Calculated properties

compound; symmetry; method; net magnetic moment [μB/formula unit]
orthorhombic FeNi2Pd3; No. 65; r²SCAN; 6.08
rhombohedral Hf4C3N; No. 166; r²SCAN; 0.00
tetragonal Th5Fe4OsC5H5; No. 84; r²SCAN; 0.00
trigonal CdZn4Te5; No. 156; r2SCAN+rVV10; 0.00